Calculations on intermetallic Fe$_2$PtNi in P2/m with DFT (PBE) yield a unit-cell volume of 51.06 Å³ and a number of formula units Z of 1. Calculations on CaAl2Si2-type BaMg$_2$As$_2$ with PET-OMAD-S (machine-learned potential) yield a unit-cell volume (Z = 1) of 132.5 Å³. Calculations on Bi in P4/nmm with PET-OMat-S (machine-learned potential) yield a unit-cell volume (2 atoms) of 70.31 Å³ and a volume per atom of 35.15 Å³. Calculations on Y5SbAs4 in Immm with SevenNet-l3i5 (machine-learned potential) yield a unit-cell volume of 519.0 Å³ and a number of formula units Z of 2. Calculations on zinc-blende SiC with DFT-LDA yield a unit-cell volume of 80.89 Å³ and a number of formula units Z of 4. With r2SCAN meta-GGA, we obtain for the lanthanum manganese nitride LaMnN$_2$ in Pmmn a unit-cell volume of 107.4 Å³ and a number of formula units Z of 2. Calculations on the lithium hafnium germanide LiHfGe in P4/nmm with r2SCAN meta-GGA yield a unit-cell volume (6 atoms) of 102.4 Å³. With PET-OMAD-S (machine-learned potential), we obtain for Sb2PBi in I-42d a unit-cell volume (Z = 4) of 410.9 Å³. Calculations on ordered In$_{0.25}$Ga$_{0.25}$Al$_{0.5}$N in P$\bar{4}$2m with PET-MAD-S 1.6 (machine-learned potential) yield a unit-cell volume (8 atoms) of 94.63 Å³. Calculations on the niobium vanadium nitride Nb$_3$V$_2$N$_5$ in Amm2 with PET-OMat-S (machine-learned potential) yield a unit-cell volume (20 atoms) of 203.1 Å³ and a volume per atom of 10.16 Å³. Calculations on the zirconium tantalum carbide Zr$_2$TaC$_3$ in P$\bar{3}$m1 with r2SCAN meta-GGA yield a unit-cell volume of 74.03 Å³, a number of formula units Z of 1 and a volume per atom of 12.34 Å³. Calculations on AuScZn2 in Fm-3m with PET-MAD-S 1.6 (machine-learned potential) yield a unit-cell volume of 257.2 Å³, a number of formula units Z of 4 and a volume per atom of 16.08 Å³.